Simulation summary

Within r2SCAN, the (2-1-12) surface of ScMg3Al5C6 (P31m) (remark: may be polar) is found to have a γ_surf of 1.65 J/m².
monoclinic Bi1 La4 Sb2 Te1 (P2/m) was studied in r2SCAN+rVV10, where its centre of gravity of the occupied Te 5s states with respect to the Fermi energy equals -11.96 eV, its Te 5p electron count per atom (filled states) equals 4.5 and its centre of gravity of the occupied Te 5p states with respect to the Fermi energy equals -3.72 eV.
1L-phosphorene/ruthenium(101̄0) was studied in r2SCAN+rVV10 (remark: the sheet didn't stay whole), where its unrelaxed work of separation W_sep equals 5.229 J/m², its interlayer distance equals 1.492 Å, its work function Φ of the contact equals 4.861 eV and its vacuum level change (sheet-covered minus bare surface) equals -0.446 eV.
Within r2SCAN, tetragonal Ni-Ag-Al compound Ni₂AgAl₃ (P4/mmm) is found to have an average volume per atom of 13.2 Å^3/atom.
orthorhombic La-Au compound LaAu (Cmcm) was studied in r2SCAN, where its elastic constant C11 equals 90.7 GPa, its elastic constant C12 equals 52.4 GPa, its elastic constant C13 equals 57.8 GPa, its elastic constant C22 equals 103 GPa, its elastic constant C23 equals 61.4 GPa and its elastic constant C33 equals 101 GPa.
The (11-20) surface of TlCdInBr6 (P312) (7.0 Å film) was studied in PBEsol, where its CBM depth below vacuum equals 4.28 eV.
orthorhombic cerium telluride (CeTe₃) (Cmcm) was studied in rVV10 (remark: in its own antiferromagnetic order), where its total magnetic moment per atom equals 0.00 μB per atom.
monoclinic rubidium calcium hafnium telluride (Rb₂CaHfTe₄) (P2/m) was studied in r2SCAN+rVV10 shifted to the HSE06 gap, where its index of refraction at 589 nm for light polarized 34° from the c-axis equals 2.83, its n_b(589 nm) equals 3.08 and its index of refraction at 17° to the a-axis for a wavelength of 589 nm equals 3.35.
Within PBEsol, a Br substitutional on Te (BrTe) (6-fold site) in pilsenite (Bi₄Te₃) (1 in 12) is found to have a calculated gap between the highest occupied and lowest unoccupied levels of 0.000 eV.
Within r2SCAN, LaY4Pd5 (P4/mmm) is found to have an average atomic basin volume of lanthanum from Bader analysis of 22.6 Å³, an average atomic basin volume of yttrium from Bader analysis of 15.5 Å³ and an average atomic basin volume of palladium from Bader analysis of 27.1 Å³.
Within r2SCAN, tetragonal B2 C1 Ho1 Rh2 (I4/mmm) is found to have a G of 53.1 GPa, an E-modulus of 147 GPa, a Poisson ratio (ν) of 0.39, a crystal density of 9.21 g/cc, an incompressibility K of 217 GPa and a universal anisotropy factor A_U of 2.9.
Within r2SCAN, CaBi2O6 (P-31m) (at 600 K) is found to have a lattice thermal conductivity along the a axis within a single 100 nm grain of 3.1 W/m·K, a single-grain lattice thermal conductivity κ_l (b axis, 100 nm grain) of 3.1 W/m·K and a lattice thermal conductivity along the c axis within a single 100 nm grain of 1.6 W/m·K.